First-principles data

According to r2SCAN+U+rVV10 and PBEsol+U, monoclinic W$_{6}$PCl$_{17}$ [C2, no. 5] has a C$_{11}$ of 29.9 GPa, a C$_{12}$ of 8.6 GPa, a C$_{13}$ of 7.5 GPa, a C$_{22}$ of 30.4 GPa, a C$_{23}$ of 11.2 GPa and a C$_{33}$ of 34.2 GPa.

According to PBEsol+DMFT at 600 K with U = 6.6 eV, J = 0.84 eV and a fixed double counting, paramagnetic, orthorhombic MnCoCuGe$_{2}$ [Pmma, no. 51] (u: 6.6, j: 0.84, double counting: fixed, bands: pbesol, kelvin: 600) has a paramagnetic DMFT band gap of 0.0 eV, a largest screened local moment along one axis from paramagnetic DMFT of 2.43 μ_B and a largest DMFT instantaneous local moment m$_{inst}$ along the spin quantisation axis of 2.916 μ_B.

According to DFT-r2SCAN, monoclinic AgAu(CN)$_{4}$ [P2/c, no. 13] has a dE_g/dP of -96.7 meV/GPa, a calculated slope of E$_{g}$ versus the natural logarithm of volume of 1.18 eV, a calculated volume deformation potential of the minimum direct band gap of 1.00 eV and an incompressibility K of 12.2 GPa.

At the B3LYP+SOC level, Li2HgSiS2Se2 [C2] shows a volume of 23.1 Å³ per atom.

At the DFT-r2SCAN level, orthorhombic NbIn$_{5}$Al [Pmm2, no. 25] shows a magnetic moment of 0.00 μ_B/atom.

According to PET-OMat-S (machine-learned potential), BaHfBi2 [R-3m] (+1% biaxial strain in the (0001) plane) has a volume of 34.9 Å³ per atom.

According to Boltzmann equation in r2SCAN+U, monoclinic Li$_{2}$NiO$_{2}$F [C2/m, no. 12] (temperature: 300, grain: 50) (remark: without scattering by spins) has a κ$_{l}$,avg (300 K, phonon BTE, r2SCAN+U) of 9.65 W/m·K, a smallest principal value of the lattice thermal conductivity tensor at 300 K from the Boltzmann transport equation with r²SCAN+U of 3.97 W/m·K, a ratio of κ$_{ph}$ along the most conductive direction to that along the least conductive (300 K, Boltzmann equation, r²SCAN+U) of 4.11 and a r2SCAN+U direction-averaged lattice thermal conductivity κ$_{L}$ for 50 nm grains at 300 K of 7.2 W/m·K.

At the r2SCAN with HSE06 band edges level, interstitial O in MgSnO3 [R3c] (in the growth that favours it most) shows a defect formation energy ΔH$_{D}$,q (q = +3, E$_{F}$ = E$_{V}$) of 2.08 eV, a defect formation energy ΔH$_{D}$,q (q = +2, E$_{F}$ = E$_{V}$) of 1.46 eV, a defect formation energy ΔH$_{D}$,q (q = +1, E$_{F}$ = E$_{V}$) of 2.19 eV, a defect formation energy ΔH$_{D}$,q (q = 0, E$_{F}$ = E$_{V}$) of 3.48 eV, a defect formation energy ΔH$_{D}$,q (q = -1, E$_{F}$ = E$_{V}$) of 7.13 eV and a defect formation energy ΔH$_{D}$,q (q = -2, E$_{F}$ = E$_{V}$) of 10.39 eV.

At the r2SCAN+rVV10 with HSE06 band edges level, chalcopyrite CaGeN$_{2}$(001) on top of monoclinic La$_{2}$Si$_{2}$O$_{7}$(011), coincidence cell 2 shows a band offset VBM(CaGeN$_{2}$) − VBM(La$_{2}$Si$_{2}$O$_{7}$) of 2.58 eV and a band offset CBM(CaGeN$_{2}$) − CBM(La$_{2}$Si$_{2}$O$_{7}$) of -0.359 eV.

At the r2SCAN+U level, orthorhombic Ag$_{2}$PuF$_{6}$ [Immm, no. 71] shows an opposite-spin valence band edge below the VBM of 0.07 eV and an energy of the other spin channel's band edge above the conduction band minimum of 1.01 eV.

At the r2SCAN+rVV10 level, monoclinic Na$_{3}$PaPu$_{2}$Te$_{6}$ [C2/m, no. 12] shows an absolute value of the spin moment μ$_{S}$ at the Pa site (SOC included) of 1.09 μ_B, an absolute value of the spin moment μ$_{S}$ at the Pu site (SOC included) of 5.02 μ_B and a net spin magnetisation including spin-orbit coupling of 11.62 μB per formula unit.

According to HSE06+D3(BJ), monoclinic Sn$_{2}$PtS$_{4}$Se$_{2}$ [C2/m, no. 12] ((100) biaxial strain, ε = +0.5%) has a calculated minimum direct band gap of 1.914 eV.